Calculated properties

r2SCAN meta-GGA run on tetragonal InZnCu2S4 (I-42m) finished: elastic constant (C11) = 98.4 GPa, elastic constant (C12) = 69.3 GPa, elastic constant (C13) = 66.6 GPa, elastic constant (C33) = 98.7 GPa, elastic constant (C44) = 38.8 GPa, elastic constant (C66) = 36.5 GPa
r2SCAN meta-GGA run on LaRuAsN (P4/nmm) finished: bulk modulus = 155 GPa
r2SCAN meta-GGA run on orthorhombic GaIn4Mg (Pmmm) finished: field gradient Vzz (Mg) = -0.37 ×10²¹ V/m², field gradient's asymmetry (Mg) = 0.90, quadrupole coupling size (Mg) = 1.76 MHz, highest NQR line (Mg) = 0.473 MHz, field gradient Vzz (Ga) = -2.17 ×10²¹ V/m², field gradient's asymmetry (Ga) = 0.46
r2SCAN meta-GGA run on triclinic Cu6MnCm4S10 (P-1) finished: sizes of spin moments (with spin-orbit coupling, Mn) = 4.30 μB, sizes of spin moments (with spin-orbit coupling, Cm) = 6.53 μB